Crystal	Space group	Case	Method	Result
Ir2HfAl	I4/mmm	-	r2SCAN meta-GGA	total DOS at the Fermi energy calculated with SOC 0.19 per eV per atom; cohesive energy including spin-orbit coupling 6.65 eV atom⁻¹
CuAsS	R-3m	-	r2SCAN+rVV10	C<sub>abs</sub>/V of a small sphere in water (400–700 nm) 14 μm²/μm³; C<sub>abs</sub>/V of a small sphere in water (700–1350 nm) 19 μm²/μm³
Ca<sub>2</sub>MgAs<sub>2</sub>	Cmc2<sub>1</sub>	temperature: 300 K	r2SCAN+rVV10	frequency at 50% cumulative lattice thermal conductivity for 100 nm grains 67 cm⁻¹; frequency at 90% cumulative lattice thermal conductivity for 100 nm grains 140 cm⁻¹
Ti6GaSn2	P-62m	-	r2SCAN meta-GGA	bulk resistivity times mean free path along the axis where the product is largest 46.9 ×10⁻¹⁶ Ω m²
Sr<sub>4</sub>GaGe<sub>3</sub>	Pmm2	-	r2SCAN meta-GGA	cell volume per atom 29.3 Å3/atom
hexagonal WN(0001) covered by fcc Rh(111), coincidence cell 4	-	-	r2SCAN+rVV10	work of separation (WoS) 6.47 J m⁻²; shortest interfacial contact distance 2.35 Å; Φ(Rh) − Φ(WN) -0.115 eV
K<sub>3</sub>At<sub>2</sub>Cl	P-3m1	-	r2SCAN+rVV10	energy above the convex hull 22 meV atom⁻¹; crystal density 3.93 g cm⁻³; formation enthalpy with spin-orbit coupling -1.656 eV atom⁻¹
TaNiAl	Imma	-	r2SCAN meta-GGA	electronic DOS at the Fermi energy 0.62 per eV per atom
CoRuS<sub>4</sub>	P2<sub>1</sub>/c	-	r2SCAN meta-GGA	volume dependence of the magnetic moment, ∂ln m/∂ln V 1.49; bulk modulus under hydrostatic loading 141 GPa
LaAu<sub>2</sub>CdGa<sub>2</sub>	P-3m1	-1.5% uniaxial deformation along [0001]	DFT (PBEsol)	cell volume per atom 20.4 Å3/atom
rock-salt yttrium nitride	-	+1% isotropic strain within the (001) plane	PET-OMAD-S (machine-learned potential)	lowest q = 0 optical phonon frequency ν<sub>opt</sub> (minus sign if imaginary) 200.1 cm⁻¹
cubic scandium oxide	-	N-on-O substitution complexed with a N-on-O substitution	HSE06 hybrid DFT	(3+/2+) thermodynamic transition level above the valence band edge 1.77 eV; (3+/2+) thermodynamic transition level below the conduction band edge 3.92 eV; (2+/+) thermodynamic transition level above the valence band edge 2.76 eV; (2+/+) thermodynamic transition level below the conduction band edge 2.93 eV; (+/2-) thermodynamic transition level above the valence band edge 3.17 eV; (+/2-) thermodynamic transition level below the conduction band edge 2.53 eV
CuTi(PO<sub>4</sub>)<sub>2</sub>	P1	-	r2SCAN meta-GGA	crystal density 3.47 g cm⁻³
ZrS (zirconium monosulfide)	P4/nmm	-	DFT (PBEsol)	density of states within about 0.2 eV of the Fermi energy 0.663 states/eV per atom
C<sub>18</sub>H<sub>24</sub>CuN<sub>2</sub>O<sub>12</sub>	P-1	-	r2SCAN+rVV10	J<sub>s</sub> 0.023 T
CaCuIn	P-62m	-	r2SCAN meta-GGA	B<sub>0</sub> 56 GPa
β-Al0.25Ga1.75O3/β-AlGaO3 on β-Al0.25Ga1.75O3(010)	-	-	a dielectric-dependent hybrid + spin-orbit coupling	conduction band step from β-Al<sub>0.25</sub>Ga<sub>1.75</sub>O<sub>3</sub> to β-AlGaO<sub>3</sub> 0.840 eV; theoretical bandgap of β-Al<sub>0.25</sub>Ga<sub>1.75</sub>O<sub>3</sub> 5.310 eV; theoretical bandgap of β-AlGaO<sub>3</sub> 6.194 eV
AuInSb	P3m1	-	r2SCAN+rVV10	⟨q<sub>Bader</sub>⟩(Au) -0.77 e; ⟨q<sub>Bader</sub>⟩(In) 0.61 e; ⟨q<sub>Bader</sub>⟩(Sb) 0.15 e
Nb2VMn6	P1	-	r2SCAN meta-GGA	modulus of elasticity in shear 87 GPa; Young's modulus (Y) 201 GPa
Li2RuNbO6	R-3	-	r2SCAN meta-GGA	B<sub>0</sub> 90 GPa
C<sub>2</sub>H<sub>8</sub>NNaO<sub>6</sub>P<sub>2</sub>	P-1	electron transport	HSE06 + spin-orbit coupling	S at carrier concentration 1e+18 cm⁻³ and T = 600 K -554 uV/K; S at carrier concentration 1e+19 cm⁻³ and T = 600 K -357 uV/K; S at carrier concentration 1e+20 cm⁻³ and T = 600 K -172 uV/K; S at carrier concentration 1e+21 cm⁻³ and T = 600 K -41 uV/K
La<sub>5</sub>In<sub>2</sub>Sb	I4/mcm	-	r2SCAN meta-GGA	net spin moment with SOC 0.12 μB per formula unit
ScZr2N3	P-3m1	(10-11) surface, ending in half a plane of N over Zr, N and Sc	r2SCAN meta-GGA	WF 3.05 eV
NiMnIn<sub>2</sub>O<sub>6</sub> (111) surface	P2<sub>1</sub>/c	top layer 3 O, then O	r2SCAN+U	site-projected magnetic moment of the outermost Ni atoms 1.63 Bohr magnetons; site-projected magnetic moment of the outermost Mn atoms 2.60 Bohr magnetons